Computed values

ZnNi (R-3m)
functional: vdW-DF-C09
unit-cell volume (hexagonal axes, Z = 9): 219.6 Å³

LaScOS2 (P4/nmm, no. 129)
functional: PBEsol
unit-cell volume (Z = 2): 196.2 Å³

PbZrSi2O7 (C2, no. 5)
functional: r2SCAN
unit-cell volume (22 atoms): 287.7 Å³

NbSeTe (P3m1)
functional: PBE+D3(BJ)
unit-cell volume (Z = 4): 275.4 Å³

3C-SiC (F-43m)
functional: PBE
unit-cell volume (8 atoms): 85.32 Å³
volume per atom: 10.67 Å³

Ge2SiN4 (R3m, no. 160)
functional: PET-OMat-S (machine-learned potential)
unit-cell volume (hexagonal axes, 42 atoms): 403.2 Å³
volume per atom: 9.599 Å³

CoAg (P-6m2)
functional: PET-OMat-S (machine-learned potential)
unit-cell volume: 29.10 Å³
number of atoms in the cell: 2

cubic Laves phase yttrium dialuminide
functional: PBEsol
unit-cell volume (24 atoms): 482.2 Å³

Cu2CdGeSe3Te (Cm, no. 8)
functional: HSE06
unit-cell volume (16 atoms): 395.3 Å³

Ta4ZrNb (P2/m, no. 10)
functional: PET-OMAD-S (machine-learned potential)
unit-cell volume (6 atoms): 109.2 Å³

Rb2PtBr4 (P4/mmm, no. 123)
functional: r2SCAN+rVV10
unit-cell volume: 250.3 Å³
number of formula units Z: 1

In2AlP3 (Cm)
functional: r2SCAN
unit-cell volume: 249.3 Å³
number of atoms in the cell: 12

TiV2O6 (P41212, no. 92)
functional: r2SCAN+U
unit-cell volume (Z = 4): 404.3 Å³

Cs4SrMnS4 (I222, no. 23)
functional: PBE
unit-cell volume: 747.0 Å³
number of atoms in the cell: 20
volume per atom: 37.35 Å³

Cd4MgHg3S4Se4 (P3m1, no. 156)
functional: PET-OMat-S (machine-learned potential)
unit-cell volume: 446.7 Å³
number of formula units Z: 1

copper (Fm-3m, no. 225)
functional: AM05
unit-cell volume: 45.03 Å³
number of atoms in the cell: 4

GeSn8C (R3m, no. 160)
functional: HSE06
unit-cell volume (hexagonal axes, 30 atoms): 899.3 Å³

lanthanum indate (Imma, no. 74)
functional: SevenNet-l3i5 (machine-learned potential)
unit-cell volume: 291.7 Å³
number of atoms in the cell: 20

CaCdGe (P4/nmm, no. 129)
functional: HSE06
unit-cell volume (6 atoms): 144.2 Å³
volume per atom: 24.04 Å³

BaSr2O3 (P-3m1, no. 164)
functional: r2SCAN
unit-cell volume (Z = 1): 110.9 Å³

Ga3AlN3As (P3m1, no. 156)
functional: r2SCAN+SOC
unit-cell volume (Z = 1): 109.3 Å³

Zn3TeO2 (Cmc21, no. 36)
functional: r2SCAN
unit-cell volume (24 atoms): 380.1 Å³

Cd2Zr3O8 (C2/m, no. 12)
functional: PBEsol
unit-cell volume (26 atoms): 364.0 Å³

Ti2Mn2CoSn (P-3m1, no. 164)
functional: r2SCAN
unit-cell volume: 89.64 Å³
number of atoms in the cell: 6